Simulation summary

Compound  Space group  Theory  Vibrationally corrected PBEsol equilibrium volume at 300 K [Å³ per atom]
Sc₂AlB₆  P6/mmm  PBEsol, at 300 K with vibrations  9.43
Sc₂NiPt  Fm-3m  PBEsol, at 300 K with vibrations  16.56
PrIr2B2  Fddd  PBEsol, at 300 K with vibrations  15.00
ordered Sn₀.₂Ge₀.₈Te  R3m  PBEsol, at 300 K with vibrations  27.33